Computed values

compound	symmetry	case	expt.	functional	remark	result
Y2Au3Al4Ge	P-4m2	-	-	r²SCAN	-	wavelength of the dip in reflectivity 630 nm; reflectance at the dip 49 %
Ti(10-11)/BiOCl monolayer contact	-	-	-	r2SCAN+rVV10 with HSE06 band edges	the sheet didn't stay whole; this method failed a lab check: a barrier's change between two contacts, against spectra	φBp 2.751 eV
Co3Rh4	I4/mmm	-	-	r²SCAN	-	NN Co–Co separation 2.39 Å; nearest-neighbour Co–Rh distance 2.56 Å
Zr3Cu5	C2/c	compare: mixture	-	BEEF-vdW	-	DFT formation energy E_form (BEEF-vdW) -0.142 eV per atom; BEEF-vdW ensemble standard deviation of the formation energy 0.045 eV per atom; uncertainty in the energy above the competing-phase mixture 2 meV/atom; ensemble probability of stability against decomposition into its competing phases 0.00 %
BaPt2P2	P4/nmm	-	-	r²SCAN	-	wavelength of the dip in reflectivity 600 nm; reflectance at the dip 43 %
Rb2MnPdBr6	Fm-3m	-	-	HSE	-	computed minimum direct band gap 1.43 eV
Sc2NbRu3	Cmmm	-	-	r2SCAN, from the optical spectrum	-	intraband plasma energy ħω_p 5.25 eV
CdZn5S4Te2	R3	-	-	PET-OMat-S (machine-learned potential)	-	K0 56 GPa
ScNi4Si	Cmmm	-	-	r²SCAN	-	temperature coefficient of resistivity at room temperature 0.38 % per K; volume resistivity at 77 K 1.9 micro-ohm cm; ρ_wire (8 nm, 300 K, best of three axes) 23 micro-ohm cm; current-weighted carrier mean free path ℓ (300 K) 7.6 nm; Drude scattering time τ at room temperature 15 fs; Wiedemann–Franz estimate of κe at room temperature 48 W/m·K
C13H9I4N	P-1	-	-	r2SCAN+rVV10	-	energy above the hull (EAH) 192 meV/atom; E_coh per atom 4.87 eV per atom; volumetric mass density 2.90 g/cc; energy of formation including the spin-orbit interaction 0.020 eV per atom
InS	Pnnm	under uniaxial strain of +1.5% in the [100] direction	unstrained InS (orthorhombic, Pnnm): band gap = 1.9 eV	HSE	-	computed bandgap energy 2.6 eV
BaAu3Sb	P4/nmm	-	-	r²SCAN	-	K0 66 GPa
Ba2SrCaTe4	P2/m	-	-	r2SCAN+rVV10	-	energy above the hull (EAH) 21 meV/atom; E_coh per atom 4.36 eV per atom; volumetric mass density 4.90 g/cc; energy of formation including the spin-orbit interaction -2.020 eV per atom
Ba3Ce2PuO9	P-3m1	-	-	r²SCAN	-	magnitude of the spin contribution to the plutonium magnetic moment in the presence of SOC 3.30 Bohr magnetons; total spin moment M_spin with spin–orbit coupling (SOC) 3.83 μB per formula unit
Ba2ZnSi2O7	C2/c	-	-	r2SCAN + SOC	-	valence-band spin splitting 0.00 meV; valence-band spin-splitting constant 0.00 eV Å; conduction-band spin splitting Δc 0.00 meV; linear spin-splitting coefficient of the conduction band 0.00 eV Å
Gd6FeBi2	P-62m	-	-	r2SCAN+rVV10	-	real part of the dielectric function at 633 nm 5.7; absorptive part ε2 of the complex permittivity for 633 nm light 13
Na2HgGe2S6	Cc	-	-	r²SCAN	-	number of 5d electrons per mercury atom in filled states 9.9; occupied Hg 5d band center relative to the valence band maximum -5.90 eV; number of 4s electrons per germanium atom in filled states 1.2; occupied Ge 4s band center relative to the valence band maximum -9.99 eV; number of 4p electrons per germanium atom in filled states 2.2; number of 3p electrons per sulfur atom in filled states 4.8
Zr2PdPtCu2Al2	P-4m2	-	-	r²SCAN	-	reflectivity (450 nm) 41 %; reflectivity (550 nm) 42 %; reflectivity (633 nm) 48 %; reflectivity (650 nm) 50 %
MnCuP	Pnma	-	-	r²SCAN	-	maximum local magnetic moment 3.81 Bohr magnetons; magnetisation μ0M 0.00 T; energy advantage of parallel spin alignment over the best alternative arrangement -310 meV per magnetic atom
VSi2O6	C2/c	-	-	r2SCAN+U	the magnetic order is undecided	net magnetization 0.1 μ_B/atom
Ca2Au5Ga3	Cmc21	-	-	r²SCAN	-	N(EF) including spin-orbit coupling 0.37 per eV per atom
Ba8Sb5H	I-4	-	-	r2SCAN+rVV10	-	number of 5p electrons per barium atom in filled states 6.0; occupied Ba 5p band center relative to the valence band maximum -13.49 eV; number of 5s electrons per antimony atom in filled states 1.8; occupied Sb 5s band center relative to the valence band maximum -7.70 eV; number of 5p electrons per antimony atom in filled states 5.0; occupied Sb 5p band center relative to the valence band maximum -0.90 eV
MgGa2SnN4	I-42m	-	-	r²SCAN	-	root-mean-square displacement of nitrogen along the c axis at 298 K 0.068 Å; u_rms,⊥c(N, 298 K) 0.068 Å
Sn2TeSe	Pmc21	-	-	r2SCAN+rVV10	-	shear elastic modulus 17.9 GPa; Young's modulus 44.2 GPa; Poisson's ratio σ 0.24; volumetric mass density 6.17 g/cc; B 26.8 GPa; universal anisotropy factor AU 1.7